First-principles data

compound & symmetry & theory & result \\
\hline
In1 La3 Te6 & Cmc21 & r²SCAN+rVV10 & compression modulus 39 GPa \\
C4H14O8P2Zn & C2/c & r²SCAN+rVV10 & d_NN(H–O) 0.98 Å; d_NN(H–C) 1.09 Å; d_NN(P–O) 1.51 Å; d_NN(Zn–O) 1.92 Å \\